| formula | symmetry | case | functional | result |
|---|---|---|---|---|
| CaOs2Si2 | I4/mmm, no. 139 | element: Ca | r2SCAN+rVV10 | electric field gradient Vzz at the Ca site -3.78 10²¹ V/m²; field-gradient asymmetry (Vxx − Vyy)/Vzz at the Ca nucleus 0.00; quadrupole coupling constant CQ of ⁴³Ca 3.73 MHz; frequency of the highest ⁴³Ca NQR transition 0.80 MHz |
| Al2CaZn2 | I4/mmm, no. 139 | - | r2SCAN+rVV10 | electric field gradient Vzz at the Ca site 1.23 10²¹ V/m²; field-gradient asymmetry (Vxx − Vyy)/Vzz at the Ca nucleus 0.00; frequency of the highest ⁴³Ca NQR transition 0.26 MHz; quadrupole coupling constant CQ of ⁴³Ca 1.22 MHz |